DFT results

With G0W0 from r²SCAN, we obtain for BiNiO₃ (bismuth nickelate) in P1̄, triclinic (start: r²SCAN) an exchange splitting of the conduction band minimum from G0W0 on top of r2SCAN of 0.08 eV and a valence band edge spin splitting (G0W0 on r2SCAN) of 0.09 eV.